DFT results

Q: What does r2SCAN give for quadruple perovskite YCu₃V₄O₁₂ (remark: with most of the surface rearranged)?
A: The elongation of the equilibrium morphology is 1, the equilibrium crystal shape (ECS) flatness is 1, the Wulff-averaged surface energy is 1.13 J/m², the E_form (5 nm NP) is -2.198 eV/atom and the sphericity Ψ of the equilibrium particle shape is 0.96.